DFT results

We ran r²SCAN+rVV10 on monoclinic C6H6CdCl2N4 (P21/c, #14) and found that its K_0 is 19 GPa.